Within r²SCAN+rVV10, PSe in P2_1/c, No. 14 is found to have a S_vib at 50 K of 11.8 J/(mol K), a S_vib at 100 K of 26.0 J/(mol K), a S_vib at 200 K of 48.8 J/(mol K), a S_vib at 298 K of 65.6 J/(mol K), a S_vib at 600 K of 98.4 J/(mol K) and a S_vib at 1000 K of 123.4 J/(mol K).
Within r²SCAN+rVV10, Rb6H5Cl in C2/m, No. 12 is found to have a S_vib at 50 K of 92 J/(mol K), a S_vib at 100 K of 192 J/(mol K), a S_vib at 200 K of 318 J/(mol K), a S_vib at 298 K of 408 J/(mol K), a S_vib at 600 K of 594 J/(mol K) and a S_vib at 1000 K of 742 J/(mol K).
V2SiO4 in Fd-3m, No. 227 was studied in r²SCAN+U, where its S_vib at 50 K equals 2.1 J/(mol K), its S_vib at 100 K equals 14.0 J/(mol K), its S_vib at 200 K equals 55.3 J/(mol K), its S_vib at 298 K equals 96.6 J/(mol K), its S_vib at 600 K equals 194.6 J/(mol K) and its S_vib at 1000 K equals 277.2 J/(mol K).
Mn3TiSe6 in R3, No. 146 was studied in DFT-r2SCAN, where its S_vib at 50 K equals 45 J/(mol K), its S_vib at 100 K equals 138 J/(mol K), its S_vib at 200 K equals 280 J/(mol K), its S_vib at 298 K equals 374 J/(mol K), its S_vib at 600 K equals 544 J/(mol K) and its S_vib at 1000 K equals 671 J/(mol K).
Within DFT-r2SCAN, BaGeSi3O9 in P-6c2, No. 188 is found to have a S_vib at 50 K of 17 J/(mol K), a S_vib at 100 K of 56 J/(mol K), a S_vib at 200 K of 143 J/(mol K), a S_vib at 298 K of 223 J/(mol K), a S_vib at 600 K of 409 J/(mol K) and a S_vib at 1000 K of 571 J/(mol K).
RhNbO4 in I4_1md, No. 109 was studied in DFT-r2SCAN, where its S_vib at 50 K equals 4.8 J/(mol K), its S_vib at 100 K equals 21.0 J/(mol K), its S_vib at 200 K equals 63.0 J/(mol K), its S_vib at 298 K equals 102.0 J/(mol K), its S_vib at 600 K equals 189.6 J/(mol K) and its S_vib at 1000 K equals 261.6 J/(mol K).
Within DFT-r2SCAN, calcite-type scandium borate (ScBO3) in R-3c, No. 167 is found to have a S_vib at 50 K of 1.5 J/(mol K), a S_vib at 100 K of 11.0 J/(mol K), a S_vib at 200 K of 40.0 J/(mol K), a S_vib at 298 K of 67.0 J/(mol K), a S_vib at 600 K of 132.0 J/(mol K) and a S_vib at 1000 K of 189.0 J/(mol K).
(H3O)CdCl3 in Pnma was studied in r²SCAN+rVV10, where its S_vib at 50 K equals 32.8 J/(mol K), its S_vib at 100 K equals 79.2 J/(mol K), its S_vib at 200 K equals 152.0 J/(mol K), its S_vib at 298 K equals 204.0 J/(mol K), its S_vib at 600 K equals 306.4 J/(mol K) and its S_vib at 1000 K equals 390.4 J/(mol K).
SrCu2O4 in I41/a was studied in DFT-r2SCAN, where its S_vib at 50 K equals 7.7 J/(mol K), its S_vib at 100 K equals 32.2 J/(mol K), its S_vib at 200 K equals 87.5 J/(mol K), its S_vib at 298 K equals 135.8 J/(mol K), its S_vib at 600 K equals 240.1 J/(mol K) and its S_vib at 1000 K equals 325.5 J/(mol K).
Within DFT-r2SCAN, gamma-silicon nitride (Si3N4) in Fd-3m, No. 227 is found to have a S_vib at 50 K of 0.0 J/(mol K), a S_vib at 100 K of 2.8 J/(mol K), a S_vib at 200 K of 22.4 J/(mol K), a S_vib at 298 K of 51.1 J/(mol K), a S_vib at 600 K of 135.1 J/(mol K) and a S_vib at 1000 K of 214.2 J/(mol K). Measurements on Si3N4 (phase not stated) find a standard entropy of 64.2 J/(mol K) (298.15 K).
gadolinium molybdate (Gd2Mo3O12) in Pba2, No. 32 was studied in DFT-r2SCAN, where its S_vib at 50 K equals 42 J/(mol K), its S_vib at 100 K equals 128 J/(mol K), its S_vib at 200 K equals 280 J/(mol K), its S_vib at 298 K equals 398 J/(mol K), its S_vib at 600 K equals 646 J/(mol K) and its S_vib at 1000 K equals 850 J/(mol K).
Within DFT-r2SCAN, B3 beryllium telluride (BeTe) is found to have a S_vib at 50 K of 6.0 J/(mol K), a S_vib at 100 K of 17.8 J/(mol K), a S_vib at 200 K of 37.4 J/(mol K), a S_vib at 298 K of 52.6 J/(mol K), a S_vib at 600 K of 84.0 J/(mol K) and a S_vib at 1000 K of 108.6 J/(mol K).